Simulation summary

AlInSi2O7 (C2)
functional: r²SCAN
average linear CTE at 300 K: 3.257 10⁻⁶/K
Grüneisen constant γ at 300 K: 0.704
constant-pressure heat capacity (Cp) at 300 K: 177.2 J/(mol K)
absolute entropy at 298.15 K: 159.1 J/(mol K)

Y6P3TeS2 (C2/m)
functional: r²SCAN
ΔE_hull: 39 meV atom⁻¹
energy of cohesion: 5.58 eV per atom
DOS(EF): 0.33 per eV per atom
bare electronic specific heat coefficient γ: 9.4 mJ/(mol K²)
volumetric mass density: 4.83 g/cc
formation energy E_f calculated with spin–orbit coupling (SOC): -1.994 eV per atom

YRh2Sb2 (P4/nmm)
functional: r²SCAN
ΔE_hull: 94 meV atom⁻¹
energy of cohesion: 4.81 eV per atom
DOS(EF): 0.49 per eV per atom
bare electronic specific heat coefficient γ: 5.75 mJ/(mol K²)
volumetric mass density: 8.58 g/cc
formation energy E_f calculated with spin–orbit coupling (SOC): -0.790 eV per atom

YPd2Pt3 (P6/mmm)
functional: r²SCAN
ΔE_hull: 37 meV atom⁻¹
energy of cohesion: 5.57 eV per atom
DOS(EF): 0.76 per eV per atom
bare electronic specific heat coefficient γ: 10.74 mJ/(mol K²)
volumetric mass density: 13.73 g/cc
formation energy E_f calculated with spin–orbit coupling (SOC): -0.669 eV per atom

KH2PO3S (Cm)
functional: r²SCAN
heat capacity Cv at 50 K: 33.6 J/(mol K)
heat capacity Cv at 100 K: 63.2 J/(mol K)
heat capacity Cv at 200 K: 95.2 J/(mol K)
heat capacity Cv at 298 K: 117.6 J/(mol K)
heat capacity Cv at 600 K: 156.0 J/(mol K)
heat capacity Cv at 1000 K: 176.8 J/(mol K)

Ca3ZnIn (Cmcm)
functional: r²SCAN
ΔE_hull: 54 meV atom⁻¹
energy of cohesion: 2.37 eV per atom
DOS(EF): 0.58 per eV per atom
bare electronic specific heat coefficient γ: 6.80 mJ/(mol K²)
volumetric mass density: 3.35 g/cc

Ca3MgAl8 (R3m)
functional: r²SCAN
ΔE_hull: 8 meV atom⁻¹
energy of cohesion: 3.33 eV per atom
DOS(EF): 0.43 per eV per atom
bare electronic specific heat coefficient γ: 12.1 mJ/(mol K²)
volumetric mass density: 2.43 g/cc

PdNiBi (P-62m)
functional: PBEsol+DMFT
γel: 4.086 mJ/(mol K²)

LaCu3Ge (Cmcm)
functional: r²SCAN
ΔE_hull: 96 meV atom⁻¹
energy of cohesion: 4.25 eV per atom
DOS(EF): 0.43 per eV per atom
bare electronic specific heat coefficient γ: 5.05 mJ/(mol K²)
volumetric mass density: 7.56 g/cc

ZrV2N (Cmmm), pressure: 15 GPa
functional: PBEsol+DMFT
γel: 9.196 mJ/(mol K²)

gamma-silicon nitride (Si3N4)
functional: r²SCAN
lattice vibrational entropy at 50 K: 0.0 J/(mol K)
lattice vibrational entropy at 100 K: 2.8 J/(mol K)
lattice vibrational entropy at 200 K: 22.4 J/(mol K)
lattice vibrational entropy at 298 K: 51.1 J/(mol K)
lattice vibrational entropy at 600 K: 135.1 J/(mol K)
lattice vibrational entropy at 1000 K: 214.2 J/(mol K)
lab value: Si3N4 (phase not stated): standard entropy = 64.2 J/(mol K) (298.15 K)

Ti4Co2AgIn4 (P2/m)
functional: PBEsol+DMFT
γel: 22.34 mJ/(mol K²)

TiCoCuNi (F-43m), constrained to the TiCoCuAl lattice
functional: PBEsol+DMFT
γel: 17.364 mJ/(mol K²)

Y4IrAl3 (Pmm2)
functional: r²SCAN
ΔE_hull: 68 meV atom⁻¹
energy of cohesion: 4.88 eV per atom
DOS(EF): 0.73 per eV per atom
bare electronic specific heat coefficient γ: 13.68 mJ/(mol K²)
volumetric mass density: 5.44 g/cc
formation energy E_f calculated with spin–orbit coupling (SOC): -0.582 eV per atom

Au2InSbSe4 (P1)
functional: r2SCAN+rVV10
lattice vibrational entropy at 50 K: 91.2 J/(mol K)
lattice vibrational entropy at 100 K: 180.0 J/(mol K)
lattice vibrational entropy at 200 K: 298.4 J/(mol K)
lattice vibrational entropy at 298 K: 373.6 J/(mol K)
lattice vibrational entropy at 600 K: 510.4 J/(mol K)
lattice vibrational entropy at 1000 K: 612.0 J/(mol K)

Au3In2 alloyed with Cu at 6 of 12 Au positions
functional: r²SCAN
remark: it fails the test of stability
ΔV/V on formation from the elements: -1.36 %
formation enthalpy: -0.122 eV/atom
energy relative to the lowest-energy decomposition products: 0.082 eV/atom